Computed values

When Ca₃Ta₃VN₈ (R-3m) is calculated with r2SCAN, the volume-normalized absorption cross section of a small nanosphere in water (400–700 nm) is 7.4 μm²/μm³ and the volume-normalized absorption cross section of a small nanosphere in water (700–1350 nm) is 6.8 μm²/μm³.